{"compound": "PtCuZn2", "space_group": "P4/mmm", "method": "r2SCAN", "unscreened plasma energy of the conduction electrons [eV]": 7.95, "lowest unscreened intraband plasma energy over electric-field directions [eV]": 7.43, "lowest bulk plasmon energy [eV]": 15.05, "localised surface plasmon Q factor (−ε_1/ε_2) for 633 nm light": 1.8, "fraction of incident sunlight absorbed by an opaque specimen [%]": 25, "visible light transmittance of a 10 nm film [%]": 49}
{"compound": "Ba3Sr2Ca4", "space_group": "C2/m", "method": "r2SCAN", "magnetic polarization J [T]": 0.025, "spin polarization at the Fermi level [%]": 0.0}